Calculated properties

With DFT (r2SCAN), we obtain for Co1 O2 Se2 Sr2 Zn1 (P3m1) (evaluated at temperature T = 600 K) a κph of 2.6 W m-1 K-1, a lattice thermal conductivity κ_pure of isotopically pure material of 2.6 W m-1 K-1, a polycrystalline lattice thermal conductivity (100 nm grain size) of 2.1 W m-1 K-1, a lattice thermal diffusivity (D_lat) of 1.3 mm²/s, a constant-volume volumetric heat capacity ρc_v of 1.98 MJ/(m³ K) and a Cv-weighted anharmonic phonon linewidth as % of frequency of 3.3.
With DFT (r2SCAN), we obtain for O6 Pd1 Sr3 Zn1 (R-3c) (evaluated at temperature T = 300 K) an a-axis lattice thermal conductivity of 2.1 W m-1 K-1, a lattice thermal conductivity along [010] of 2.1 W m-1 K-1 and a lattice thermal conductivity κl in the c direction of 3.3 W m-1 K-1.
With DFT (r2SCAN), we obtain for Al2 Ba1 O4 (Ama2) (evaluated at temperature T = 300 K) a κph of 1.8 W m-1 K-1, a lattice thermal conductivity κ_pure of isotopically pure material of 1.8 W m-1 K-1, a lattice thermal diffusivity (D_lat) of 0.90 mm²/s and a constant-volume volumetric heat capacity ρc_v of 1.98 MJ/(m³ K).
With DFT (r2SCAN), we obtain for ZnSnO2 (C2/m) (at 300 K) an a-axis lattice thermal conductivity of 0.83 W m-1 K-1, a lattice thermal conductivity along [010] of 3.4 W m-1 K-1 and a lattice thermal conductivity κl in the c direction of 1.2 W m-1 K-1.
With DFT (r2SCAN), we obtain for Lu2O3 (Ia-3) (at 600 K) a κph of 6.6 W m-1 K-1, a lattice thermal conductivity κ_pure of isotopically pure material of 6.6 W m-1 K-1, a polycrystalline lattice thermal conductivity (100 nm grain size) of 4.2 W m-1 K-1, a lattice thermal diffusivity (D_lat) of 2.3 mm²/s, a constant-volume volumetric heat capacity ρc_v of 2.81 MJ/(m³ K) and a Cv-weighted anharmonic phonon linewidth as % of frequency of 2.9.
With r2SCAN+rVV10, we obtain for β-GeS2 (P2_1/c) (evaluated at temperature T = 300 K) an a-axis lattice thermal conductivity of 1.6 W m-1 K-1, a lattice thermal conductivity along [010] of 1.6 W m-1 K-1 and a lattice thermal conductivity κl in the c direction of 0.52 W m-1 K-1.
With DFT (r2SCAN), we obtain for 6H-BaRuO3 (P63/mmc) (at 300 K) (remark: metallic, and in good metals electrons carry most of the heat; the lattice part leaves out scattering by electrons, so may be too high) an a-axis lattice thermal conductivity of 3.0 W m-1 K-1, a lattice thermal conductivity along [010] of 3.0 W m-1 K-1 and a lattice thermal conductivity κl in the c direction of 2.5 W m-1 K-1.
Calculations on MnIn2SnO6 (R3) (at 300 K) with r2SCAN+U yield a κph of 9.6 W m-1 K-1, a lattice thermal conductivity κ_pure of isotopically pure material of 9.6 W m-1 K-1, a polycrystalline lattice thermal conductivity (100 nm grain size) of 5.2 W m-1 K-1, a lattice thermal diffusivity (D_lat) of 3.6 mm²/s, a constant-volume volumetric heat capacity ρc_v of 2.65 MJ/(m³ K) and a Cv-weighted anharmonic phonon linewidth as % of frequency of 1.8.
Calculations on Br7 S1 Ta3 (Cm) (evaluated at temperature T = 300 K) with r2SCAN+rVV10 yield a κph of 4.3 W m-1 K-1, a lattice thermal conductivity κ_pure of isotopically pure material of 4.3 W m-1 K-1, a polycrystalline lattice thermal conductivity (100 nm grain size) of 2.5 W m-1 K-1, a lattice thermal diffusivity (D_lat) of 2.8 mm²/s, a constant-volume volumetric heat capacity ρc_v of 1.56 MJ/(m³ K) and a Cv-weighted anharmonic phonon linewidth as % of frequency of 0.80.
With DFT (r2SCAN), we obtain for benitoite-type TlGe3TaO9 (evaluated at temperature T = 300 K) a κph of 0.92 W m-1 K-1, a lattice thermal conductivity κ_pure of isotopically pure material of 0.93 W m-1 K-1, a polycrystalline lattice thermal conductivity (100 nm grain size) of 0.90 W m-1 K-1, a lattice thermal diffusivity (D_lat) of 0.47 mm²/s and a constant-volume volumetric heat capacity ρc_v of 1.96 MJ/(m³ K).
Calculations on Bi1 Ga1 S5 Sr2 (Cmc2_1) (evaluated at temperature T = 600 K) with r2SCAN+rVV10 yield a κph of 0.93 W m-1 K-1, a lattice thermal conductivity κ_pure of isotopically pure material of 0.93 W m-1 K-1, a polycrystalline lattice thermal conductivity (100 nm grain size) of 0.81 W m-1 K-1, a lattice thermal diffusivity (D_lat) of 0.55 mm²/s, a constant-volume volumetric heat capacity ρc_v of 1.68 MJ/(m³ K) and a Cv-weighted anharmonic phonon linewidth as % of frequency of 5.6.
Calculations on Ba3 Na1 Nb1 O6 (R-3c) (evaluated at temperature T = 600 K) with DFT (r2SCAN) yield an a-axis lattice thermal conductivity of 1.6 W m-1 K-1, a lattice thermal conductivity along [010] of 1.6 W m-1 K-1 and a lattice thermal conductivity κl in the c direction of 1.9 W m-1 K-1.
With r2SCAN+rVV10, we obtain for ordered W0.75Mo0.25S2 (P-6m2) (evaluated at temperature T = 300 K) a κph of 120 W m-1 K-1, a lattice thermal conductivity κ_pure of isotopically pure material of 160 W m-1 K-1, a polycrystalline lattice thermal conductivity (100 nm grain size) of 30 W m-1 K-1, a lattice thermal diffusivity (D_lat) of 64 mm²/s, a constant-volume volumetric heat capacity ρc_v of 1.93 MJ/(m³ K) and a Cv-weighted anharmonic phonon linewidth as % of frequency of 0.15.
Calculations on Fe1 O4 V1 (Cmcm) (evaluated at temperature T = 300 K) with r2SCAN+U yield an a-axis lattice thermal conductivity of 13 W m-1 K-1, a lattice thermal conductivity along [010] of 9.5 W m-1 K-1 and a lattice thermal conductivity κl in the c direction of 9.4 W m-1 K-1.
With r2SCAN+U, we obtain for Ba3 Fe2 O9 Ti1 (P6_3mc) (evaluated at temperature T = 600 K) an a-axis lattice thermal conductivity of 1.9 W m-1 K-1, a lattice thermal conductivity along [010] of 1.9 W m-1 K-1 and a lattice thermal conductivity κl in the c direction of 2.2 W m-1 K-1.
With DFT (r2SCAN), we obtain for F2 O3 Sr2 Ti1 (P4/nmm) (evaluated at temperature T = 300 K) an a-axis lattice thermal conductivity of 4.3 W m-1 K-1, a lattice thermal conductivity along [010] of 4.3 W m-1 K-1 and a lattice thermal conductivity κl in the c direction of 1.5 W m-1 K-1.